First-principles data

Calculations on BeZnS2 (Pmc21, No. 26) with r2SCAN yield a heat of formation of -1.08 eV/atom.
With PET-OMat-S (machine-learned potential), we obtain for In2CdTe2 (P21/m, No. 11) a heat of formation of -0.19 eV/atom.
With r²SCAN+rVV10, we obtain for K8CaTe6 (I-42m, No. 121) a heat of formation of -1.25 eV/atom.
Calculations on Sc4SiGe3O14 (P1) with SevenNet-0 (machine-learned potential) yield a heat of formation of -2.73 eV/atom.
Calculations on Pb2Se3 (R-3m, No. 166) with rVV10 yield a heat of formation of -0.29 eV/atom.
Calculations on MoIr7 (P-6m2, No. 187) with AM05 (remark: doubtful: it includes the strain energy of another functional's geometry) yield a heat of formation of -0.12 eV/atom.
With PBEsol, we obtain for FeCo8 (I4/mmm, No. 139) a heat of formation of 0.02 eV/atom.
Calculations on Co3OF5 (P21) with r²SCAN+U yield a heat of formation of -2.09 eV/atom.
With BLYP, we obtain for rock-salt CaO (Fm-3m) a heat of formation of -3.14 eV/atom. Measurements on it find a formation enthalpy of -635.09 kJ/mol, or -3.2911 eV/atom (lime, 298 K, calorimetry).
Calculations on NaCaSb (F-43m, No. 216) with HSE06 yield a heat of formation of -0.87 eV/atom.
Calculations on V2O5 (Cc) with r2SCAN yield a heat of formation of -2.46 eV/atom. In experiments on V2O5 (Pmmn), the formation enthalpy is -1558 kJ/mol (298 K).
With r2SCAN, we obtain for CsSc2F7 (Cmmm, No. 65) a heat of formation of -4.05 eV/atom.